Simulation summary

Ta2O5 in C2/m, calculated at 600 K by r2SCAN → phonon frequency below which 50% of the heat is carried 95 1/cm, phonon frequency below which 90% of the heat is carried 381 1/cm
PtGaO4 in I4_1md, calculated at 600 K by r2SCAN → phonon frequency below which 50% of the heat is carried 83 1/cm, phonon frequency below which 90% of the heat is carried 189 1/cm
vacancy-ordered double perovskite Cs2TcCl6 in Fm-3m, at 300 K by r2SCAN+rVV10 → phonon frequency below which 50% of the heat is carried 29 1/cm, phonon frequency below which 90% of the heat is carried 63 1/cm
DyAlO3 in Pnma, at 600 K by r2SCAN → phonon frequency below which 50% of the heat is carried 73 1/cm, phonon frequency below which 90% of the heat is carried 412 1/cm